Computed values

At the r2SCAN+SOC level, Ca<sub>2</sub>PdAu [Fm-3m] shows a cell volume of 358.6 Å³ and a number of formula units Z of 4.
At the r2SCAN level, Li<sub>3</sub>CuCl<sub>6</sub> [Cmc2<sub>1</sub>] shows a volume of the unit cell (Z = 4) of 941.2 Å³.
According to BEEF-vdW, Ca<sub>2</sub>CdTe<sub>2</sub>S [Immm] has a unit-cell volume of 354.2 Å³ and a number of atoms in the cell of 12.
According to SevenNet-l3i5 (machine-learned potential), Na<sub>2</sub>NbNO<sub>6</sub> [R32] has a unit cell volume (hexagonal axes, 30 atoms) of 453.2 Å³ and a volume per atom of 15.11 Å³.
At the MACE-MPA-0 (machine-learned potential) level, Zr<sub>2</sub>Te<sub>3</sub>Se [Cm] shows a cell volume V of 306.6 Å³, a number of formula units Z of 2 and a volume per atom of 25.55 Å³.
At the PBE level, SrCa<sub>2</sub>MgGe<sub>2</sub> [Pmn2<sub>1</sub>] shows a cell volume V of 351.2 Å³, a number of atoms in the cell of 12 and a volume per atom of 29.27 Å³.
At the PBE+D3(BJ) level, rock-salt LuS [Fm-3m] shows a conventional cell volume of 148.9 Å³ and a number of formula units Z of 4.
At the r2SCAN level, Na<sub>4</sub>PaPu<sub>3</sub>S<sub>8</sub> [R-3m] shows a cell volume (hexagonal axes) of 1149 Å³ and a number of atoms in the cell of 48.
At the MACE-MPA-0 (machine-learned potential) level, ScAg2O4 [I41/a] shows a cell volume V of 330.0 Å³ and a number of formula units Z of 4.
At the PET-OMAD-S (machine-learned potential) level, Ag<sub>2</sub>CuSn [Pmn2<sub>1</sub>] shows a unit cell volume of 133.7 Å³ and a number of formula units Z of 2.
According to optB86b-vdW, Mn15Si26 [I-42d] has a unit cell volume (164 atoms) of 1947 Å³ and a volume per atom of 11.87 Å³.
According to r2SCAN+D4, delta-Sb<sub>2</sub>Te has a unit-cell volume (9 atoms) of 288.2 Å³.